Simulation summary

Within DFT-LDA, CsNaMg2As2 (P4mm) is found to have a lowest optical phonon at the zone centre (negative if imaginary) of 64.35 cm⁻¹. An Al_Ti center in ZnTi(BO3)2 (P21/c) was studied in r2SCAN with HSE06 band edges (remark: further charges may be stable), where its transition level above valence band (0/-1) equals 1.29 eV and its transition level below conduction band (0/-1) equals 3.10 eV. Within r2SCAN meta-GGA, Zr7S12 (P-1) is found to have a resistivity times mean free path along worst axis of 257 ×10⁻¹⁶ Ω m². Mn3Se2S4 (Pbca) was studied in HSE06 hybrid DFT, where its calculated least direct gap equals 1.97 eV. Within r2SCAN meta-GGA, the (S_C–S_C) defect complex in 4H-carborundum (remark: S_C–S_C(+4) may not be converged) is found to have a transition level above valence band (+4/+3) of 1.15 eV. Nb4Al (Fmmm) was studied in r2SCAN meta-GGA, where its elastic constant (C11) equals 242 GPa, its elastic constant (C12) equals 146 GPa, its elastic constant (C13) equals 114 GPa, its elastic constant (C22) equals 256 GPa, its elastic constant (C23) equals 106 GPa and its elastic constant (C33) equals 259 GPa. Within r2SCAN meta-GGA, Zr2TiAuO (P4/mmm) is found to have a plasma frequency of 3.11 eV, a rms Fermi velocity of 3.61 ×10⁵ m/s, a resistivity times mean free path of 20.2 ×10⁻¹⁶ Ω m², a lowest plasma frequency of 2.28 eV, a highest plasma frequency of 3.45 eV and a resistivity times mean free path along best axis of 17.0 ×10⁻¹⁶ Ω m². amorphous 75.8HfO2-20.5Ta2O5-3.7Nb2O5 (mol%) was studied in r2SCAN with HSE06's shift (remark: a learned potential made the glass), where its calculated Tauc gap equals 4.624 eV and its refractive index at 633 nm equals 2.101.